DFT results

Compound	Symmetry	Functional	Result
monoclinic GeSiO₄	C2, no. 5	r2SCAN meta-GGA	volume of the conventional unit cell 322.1 Å³; number of formula units Z 4; volume per atom 13.42 Å³
monoclinic NiMgLa₂O₆	C2/m, no. 12	r2SCAN+U	volume of the conventional unit cell 228.0 Å³; number of formula units Z 2
rhombohedral EuNaS₂	R3̄m, no. 166	r2SCAN meta-GGA	volume of the conventional unit cell (hexagonal axes) 285.7 Å³; number of atoms in the cell 12; volume per atom 23.81 Å³
orthorhombic AuNa₂Sb	Cmcm, no. 63	r2SCAN meta-GGA	volume of the conventional unit cell (Z = 4) 411.2 Å³
Tl4As2O7	P-3m1	r2SCAN meta-GGA	volume of the conventional unit cell 234.8 Å³; number of formula units Z 1
hexagonal Ta₃Bi₂S₆	P6₃/mcm, no. 193	optB86b-vdW	volume of the conventional unit cell 494.6 Å³; number of formula units Z 2
AuSb16F47	P1	optB86b-vdW	volume of the conventional unit cell 1047 Å³; number of formula units Z 1; volume per atom 16.36 Å³
monoclinic AlIn₄S₆	Cc, no. 9	r2SCAN+rVV10	volume of the conventional unit cell (Z = 4) 1114 Å³; volume per atom 25.32 Å³
tetragonal BiCa₄S₂Br	I4/mmm, no. 139	BEEF-vdW	volume of the conventional unit cell 453.9 Å³; number of atoms in the cell 16
orthorhombic CrV₂Zn₂O₈	Cmce, no. 64	PBE+U	volume of the conventional unit cell 601.1 Å³; number of formula units Z 4
triclinic AgCuBrCl₃	P1, no. 1	r2SCAN+D3(BJ)	volume of the conventional unit cell (12 atoms) 280.3 Å³
monoclinic ordered Sn₀.₅Ge₀.₅Te	Cm, no. 8	DFT-LDA	volume of the conventional unit cell (8 atoms) 221.0 Å³; volume per atom 27.62 Å³
tetragonal Ga₂In₃ZnRh₈Ti₂	I4/mmm, no. 139	DFT (PBEsol)	volume of the conventional unit cell 468.5 Å³; number of atoms in the cell 32
B2 zirconium cobalt	Pm3̄m, no. 221	r2SCAN meta-GGA	volume of the conventional unit cell (2 atoms) 33.06 Å³; volume per atom 16.53 Å³
rhombohedral Ga₃In₄P₂As₅	R3m, no. 160	MACE-MPA-0 (machine-learned potential)	volume of the conventional unit cell (hexagonal axes) 1109 Å³; number of atoms in the cell 42
cubic cesium hexaiodostannate(IV)	Fm3̄m, no. 225	DFT-LDA	volume of the conventional unit cell (Z = 4) 1443 Å³